r2SCAN run on In2AlAs2Sb in Imm2 finished: unit-cell volume (Z = 2) = 343.9 Å³
PBEsol run on tetragonal Ca3MnReO7 in I4mm finished: unit-cell volume (24 atoms) = 284.1 Å³
r²SCAN+rVV10 run on monoclinic Ba3In2P4 in C2/c finished: unit-cell volume (Z = 4) = 1077 Å³, volume per atom = 29.91 Å³
r2SCAN run on cubic ZrO2 in Fm-3m finished: unit-cell volume (Z = 4) = 131.8 Å³
PBEsol run on YZnSi in P-62m finished: unit-cell volume (9 atoms) = 166.6 Å³
PET-OMat-S (machine-learned potential) run on PbMn4Se2Te3 in I-4m2 finished: unit-cell volume (Z = 2) = 639.7 Å³
r2SCAN run on elpasolite K2LiScF6 finished: unit-cell volume = 532.9 Å³, number of formula units Z = 4, volume per atom = 13.32 Å³
HSE06 run on hexagonal Pd3Cd in P63/mmc finished: unit-cell volume (Z = 2) = 128.3 Å³, volume per atom = 16.04 Å³